Calculated properties

## MgZn₃O₄ in Pm-3m
rigid-ion Morse (force field) results
enthalpy of mixing ΔH_mix from the Fm-3m end members MgO and ZnO: 2.578 meV atom⁻¹

## MgZnO₂ in P4/mmm
LDA results
remark: doubtful: it includes the strain energy of another functional's geometry
enthalpy of mixing ΔH_mix from the Fm-3m end members MgO and ZnO: -8.842 meV atom⁻¹